DFT results

olivine-type Mg₂SiS₄, substitutional N impurity at the S site, multiplicity 4, Wyckoff letter c, fractional position 0.07, 0.25, 0.74; r2SCAN with HSE06 band edges (remark: further charges may be stable); emission width at 300 K (electron capture at charge 0): 0.55 eV
Mg2BrCl3 (R-3m), interstitial Mg; r2SCAN+rVV10 with HSE06 band edges (remark: further charges may be stable); emission width at 300 K (hole capture at charge +1): 0.56 eV
SrHfSi₃O₉ (#188), O vacancy, Wyck. 6k, x/a = 0.42, y/b = 0.29, z/c = 0.25; r2SCAN with HSE06 band edges (remark: further charges may be stable); emission width at 300 K (electron capture at charge +2): 0.89 eV
ilmenite ZnSnO₃, substitutional Ni impurity at the Sn site; r2SCAN with HSE06 band edges (remark: further charges may be stable); emission width at 300 K (hole capture at charge -1): 0.56 eV
YZnPO (#166), substitutional S impurity at the P site; r2SCAN with HSE06 band edges (remark: further charges may be stable); emission width at 300 K (hole capture at charge -1): 0.51 eV
In₆TeO₁₂ (#148), Te-on-In antisite; r2SCAN with HSE06 band edges (remark: further charges may be stable); emission width at 300 K (hole capture at charge +1): 0.57 eV
ThNBr (#129), N vacancy; r2SCAN+rVV10 with HSE06 band edges (remark: further charges may be stable); emission width at 300 K (hole capture at charge +1): 0.44 eV
Ba3SiO5 (I4/mcm), Ba vacancy, site 8h at 0.18 0.68 0; r2SCAN with HSE06 band edges (remark: further charges may be stable); emission width at 300 K (electron capture at charge -1): 0.55 eV